{"formula": "half-Heusler MnIrSb", "sg": "F4̄3m", "xc": "r2SCAN meta-GGA", "density of states at the Fermi energy including spin-orbit interaction [per eV per atom]": 0.51}
{"formula": "Ba₃SrBiO₆ (barium strontium bismuth oxide)", "sg": "R3̄", "xc": "r2SCAN meta-GGA", "elastic constant C11 [GPa]": 120, "elastic constant C12 [GPa]": 55.5, "elastic constant C13 [GPa]": 46.0, "elastic constant C33 [GPa]": 173, "elastic constant C44 [GPa]": 34.2, "elastic constant C14 [GPa]": 5.2}
{"formula": "Y-Hf-Cu compound Y₂HfCu₆", "sg": "P6/mmm", "xc": "PET-OMat-S (machine-learned potential)", "VRH shear modulus G [GPa]": 21.42, "VRH-averaged elastic modulus E [GPa]": 59.47, "C11 [GPa]": 145.0, "C12 [GPa]": 106.0, "C13 [GPa]": 69.36, "C33 [GPa]": 84.92}
{"formula": "Ge impurity in Ni at T = 600 K", "xc": "r2SCAN meta-GGA", "intergranular segregation free energy [eV]": -0.376, "solute segregation energy at the strongest trapping site [eV]": -0.467, "volume change per solute atom [Å3]": 2.22}
{"formula": "Y-Cu-Zn compound YCu₂Zn₃", "sg": "P6/mmm", "xc": "r2SCAN meta-GGA", "electronic DOS at the Fermi energy [per eV per atom]": 0.44}
{"formula": "interface between Er₃Si₅(0001) and Si(111)", "xc": "r2SCAN meta-GGA", "remark": "an idealized interface; this method failed its lab check", "barrier height for electrons (ΦB,n) [eV]": 0.10, "p-type SBH [eV]": 0.68}
{"formula": "Ta-Cr-Mn compound Ta₄CrMn₃", "sg": "P4/mmm", "xc": "r2SCAN meta-GGA", "reflectivity (450 nm) [%]": 59, "reflectivity (550 nm) [%]": 57, "reflectivity (633 nm) [%]": 56, "reflectivity (650 nm) [%]": 56}
{"formula": "sulvanite Cu3NbS4", "sg": "P-43m", "xc": "r2SCAN meta-GGA", "Pugh ratio (K/G)": 1.56, "longitudinal sound velocity [km s⁻¹]": 4.39, "transverse acoustic velocity [km s⁻¹]": 2.58, "mean acoustic wave velocity [km s⁻¹]": 2.86, "Debye temperature [K]": 310, "κ_min [W/mK]": 0.71}
{"formula": "silicon diselenide (SiSe₂)", "sg": "I4̄2d", "xc": "r2SCAN+rVV10", "shear modulus μ [GPa]": 18, "modulus of elasticity in tension [GPa]": 45}
{"formula": "FrCrN₂ (francium chromium nitride)", "sg": "Fd3̄m", "xc": "HSE06 hybrid DFT", "calculated band gap in one spin channel [eV]": 3.21}
{"formula": "CeAgP₄O₁₂", "sg": "P2₁/c", "xc": "r2SCAN+U", "elastic constant C11 [GPa]": 115, "elastic constant C12 [GPa]": 31.8, "elastic constant C13 [GPa]": 37.0, "elastic constant C22 [GPa]": 91.6, "elastic constant C23 [GPa]": 16.7, "elastic constant C33 [GPa]": 88.5}
{"formula": "C₇H₆N₄Te₃", "sg": "P1̄", "xc": "HSE06+D3", "calculated direct band gap [eV]": 1.932}
{"formula": "SrCaNCl", "sg": "R3m", "xc": "optB86b-vdW+U", "atomic volume [Å³ per atom]": 20.6}
{"formula": "SrZnSi (strontium zinc silicide)", "sg": "P6₃/mmc", "xc": "r2SCAN meta-GGA", "reflectivity (450 nm) [%]": 35, "reflectivity (550 nm) [%]": 49, "reflectivity (633 nm) [%]": 50, "reflectivity (650 nm) [%]": 50}
{"formula": "Ba-Ag-Al compound Ba₂AgAl", "sg": "R3m", "xc": "r2SCAN+rVV10", "ρ [g/cm3]": 4.17}
{"formula": "Ca₂Ni₄Ge₃Sb", "sg": "P4̄m2", "xc": "r2SCAN meta-GGA", "reflectivity (450 nm) [%]": 35, "reflectivity (550 nm) [%]": 50, "reflectivity (633 nm) [%]": 56, "reflectivity (650 nm) [%]": 57}
{"formula": "Ti-Nb-Pt compound Ti₆NbPt₅", "sg": "P2/m", "xc": "r2SCAN meta-GGA", "atomic volume [Å³ per atom]": 15.8}
{"formula": "MgHg3S4", "sg": "P-43m", "xc": "r2SCAN+SOC", "spin-orbit split-off energy [eV]": 0.042, "valence-band spin splitting [meV]": 0.00, "magnitude of the conduction-band spin splitting [meV]": 0.00}
{"formula": "NaCd₂AlS₄ (sodium cadmium aluminum sulfide)", "sg": "I4̄2m", "xc": "HSE06 hybrid DFT", "calculated band-gap energy [eV]": 3.07}
{"formula": "Ru-Co-Al compound Ru₂CoAl₃", "sg": "P4/mmm", "xc": "RPA@r2SCAN", "remark": "doubtful: it includes the strain energy of another functional's geometry", "ΔEf [eV/atom]": -0.60}
{"formula": "Sn₃Zn₃Te₅Se", "sg": "Cm", "xc": "rVV10", "atomic volume [Å³ per atom]": 33.0}
{"formula": "ordered MnSe₁.₅S₀.₅", "sg": "Pm", "case": "absolute temperature 300 K", "xc": "r2SCAN+rVV10", "median group velocity of heat-carrying phonons along the direction of lowest thermal conductivity [km s⁻¹]": 0.87, "median relaxation time of heat-carrying phonons along the lowest-κ direction [ps]": 31}
{"formula": "Ca₂NiPtO₆ (calcium nickel platinum oxide)", "sg": "C2/m", "xc": "HSE06 hybrid DFT", "calculated band-gap energy [eV]": 0.00}
{"formula": "Al6PAs3Sb2", "sg": "P3m1", "case": "neutral Al vacancy (site 5 of 6), 48-atom cell, from the pure elements", "xc": "MACE-MPA-0 (machine-learned potential)", "formation energy [eV]": 2.45}
{"formula": "K2TiO3", "sg": "Cmcm", "case": "Cl on O's site, site 4c at 0 0.84 0.25", "xc": "r2SCAN with HSE06 band edges", "zero-phonon energy for hole capture at a centre of charge 0 [eV]": 3.80, "lattice relaxation energy for hole capture by the 0 charge state [eV]": 1.13, "average phonon energy ⟨ħω⟩ for hole trapping at a defect of charge 0 [meV]": 62, "lower limit on the Huang–Rhys factor for hole capture by a center of charge 0": 18.3, "classical NMP hole-capture barrier (initial charge state 0) [eV]": 1.57, "vertical emission energy for radiative hole capture by the 0 state [eV]": 2.67}
{"formula": "AsInS₂", "sg": "R3m", "xc": "r2SCAN meta-GGA", "harmonic average of the effective mass of holes over crystal directions [m_0]": 0.287}
{"formula": "Fe-Pt-Pd-Ni compound Fe₆Pt₃PdNi₂", "sg": "P4/mmm", "xc": "HSE12s", "electronic DOS in a window of about ±0.4 eV centered on the Fermi energy [states/eV per atom]": 0.382, "spin polarization P close to the Fermi level [%]": -47.14, "largest atomic spin magnetic moment [μ_B]": 3.627}
{"formula": "Sc-Ru-Ga compound Sc₃RuGa₂", "sg": "P4/mmm", "xc": "r2SCAN meta-GGA", "remark": "metallic, and in good metals electrons carry most of the heat", "Pugh ratio (K/G)": 1.69, "longitudinal sound velocity [km s⁻¹]": 5.65, "transverse acoustic velocity [km s⁻¹]": 3.25, "mean acoustic wave velocity [km s⁻¹]": 3.61, "Debye temperature [K]": 411, "κ_min [W/mK]": 0.99}
{"formula": "ordered Hf₀.₇₅Ti₀.₂₅S₂", "sg": "R3̄m", "xc": "DFT-LDA", "ΔEf [eV/atom]": -1.62}
{"formula": "ZnSe", "sg": "F-43m", "case": "Ti migration by the interstitial mechanism, zinc-blende, charge +1, unpaired electrons: 3", "xc": "r2SCAN meta-GGA", "remark": "The search reached its limit of time before it had tried every likely hop, so a lower path is likelier than usual; If the spin changes on the way, to 1 unpaired electrons, the barrier in r2SCAN could be as low as 1.28 eV", "migration barrier in all three dimensions [eV]": 1.47}
{"formula": "Y₂CrMnSi₂C", "sg": "Cm", "xc": "r2SCAN meta-GGA", "elastic constant C44 [GPa]": 104, "elastic constant C55 [GPa]": 83.8, "elastic constant C66 [GPa]": 81.5, "elastic constant C15 [GPa]": 19.7, "elastic constant C25 [GPa]": -2.9, "elastic constant C35 [GPa]": -9.8}
{"formula": "magnesium polonide (MgPo)", "sg": "F4̄3m", "xc": "r2SCAN+rVV10", "atomic volume [Å³ per atom]": 36.2}